First-principles data

C<sub>10</sub>H<sub>20</sub>CaN<sub>2</sub>O<sub>8</sub>S<sub>2</sub> (space group P-1, #2); r2SCAN+rVV10; average Bader volume of Ca 12.1 Å3; average Bader volume of C 7.9 Å3; average Bader volume of O 17.4 Å3; average Bader volume of N 14.1 Å3; average Bader volume of H 5.9 Å3; average Bader volume of S 5.0 Å3
PaP<sub>2</sub> (space group P4/nmm, #129); r²SCAN; average Bader volume of Pa 18.6 Å3; average Bader volume of P 20.1 Å3